First-principles data

We ran SevenNet-0+D3(BJ) (machine-learned potential) on RbKS in P4/nmm and found that its lowest ω_opt(Γ) (< 0 if imaginary) is 51.08 cm-1.

We ran PET-OMat-S (machine-learned potential) on La₂Rh₃Ge in R3̄m and found that its lowest ω_opt(Γ) (< 0 if imaginary) is 75.56 cm-1.

When delta-Pd₂Al₃ is calculated with PET-OMat-S (machine-learned potential), the lowest ω_opt(Γ) (< 0 if imaginary) is 136.7 cm-1.

We ran MACE-MPA-0 (machine-learned potential) on Ba2MgIn3 in Cm (at 0.5 GPa) and found that its lowest ω_opt(Γ) (< 0 if imaginary) is 55.12 cm-1.

When Fe₂Pt₃ in I4/mmm is calculated with DFT-PBEsol, the lowest ω_opt(Γ) (< 0 if imaginary) is 73.71 cm-1.

When Ti₄N in Pm3̄m is calculated with PET-OMat-S (machine-learned potential), the lowest ω_opt(Γ) (< 0 if imaginary) is 176.5 cm-1.

When alpha-UCdO₄ (under biaxial strain of +3% in the (0001) plane) is calculated with DFT-r2SCAN, the lowest ω_opt(Γ) (< 0 if imaginary) is 89.14 cm-1, the mean electronic dielectric constant ε_∞ is 6.255, the n_avg (long-wavelength limit, mean over directions) is 2.501 and the double refraction (n_e − n_o) is -0.265.

When Ta₂Ti₂GeSi in P4mm is calculated with DFT-r2SCAN, the lowest ω_opt(Γ) (< 0 if imaginary) is 76.64 cm-1.

We ran DFT-PBEsol on La₂PdSi₃ in Pmm2 (+3% (001) biaxial strain, out-of-plane dimension fixed) and found that its lowest ω_opt(Γ) (< 0 if imaginary) is 80.28 cm-1.

We ran SevenNet-l3i5 (machine-learned potential) on Pt2Mo-type MoNi₂ in Immm and found that its lowest ω_opt(Γ) (< 0 if imaginary) is 105.8 cm-1.

When Ga2AlAsSb2 in I-4m2 (-3% uniaxial strain along [110]) is calculated with DFT-r2SCAN, the lowest ω_opt(Γ) (< 0 if imaginary) is -51.29 cm-1.

When TiIrRhIn in I4̄m2 is calculated with optB88-vdW, the lowest ω_opt(Γ) (< 0 if imaginary) is 128.7 cm-1.